Calculated properties

VASP (PBEsol) gives 4H-SiC, doped with 10^18.3 cm⁻³ Al, grown at 1350 °C with anion share 0.6 and 10^−1 bar of hydrogen (remark: hydrogen from H2 or its compound with the anion, whichever gives it the lower chemical potential) a log₁₀ of the hole density in cm⁻³ of 17.67, an acceptor transition level relative to the VBM of 0.160 eV, a base-10 logarithm of the compensating charge per cubic centimeter of 12.34 and a supersaturation (μ − μ<sub>sat</sub>) of -0.784 eV. VASP (PBEsol with hybrid band edges) gives a crystal of silicon grown at 1200 °C with aluminum impurities at a density of 10^20 cm⁻³ a log₁₀ of the hole density in cm⁻³ of 19.99, an acceptor transition level relative to the VBM of 0.0327 eV and a supersaturation (μ − μ<sub>sat</sub>) of 0.219 eV. Our DFT code (r²SCAN) predicts that SnS, doped with 10^18.5 cm⁻³ Tl, grown at 300 °C with anion share 1 and 10^−2 bar of hydrogen, annealed at 250 °C (remark: hydrogen from H2 or its compound with the anion, whichever gives it the lower chemical potential) has a log₁₀ of the hole density in cm⁻³ of 19.45, a log₁₀ of the solute saturation concentration in cm⁻³ of 19.92 and a supersaturation (μ − μ<sub>sat</sub>) of -0.238 eV. Our DFT code (r²SCAN) predicts that MoS<sub>2</sub> containing 10^19 Nb atoms/cm³, grown at 900 °C and anion richness 0.1 (0 = anion-poor, 1 = anion-rich) has a log₁₀ of the hole density in cm⁻³ of 18.46, a log₁₀ of the solute saturation concentration in cm⁻³ of 20.19 and a supersaturation (μ − μ<sub>sat</sub>) of -0.602 eV.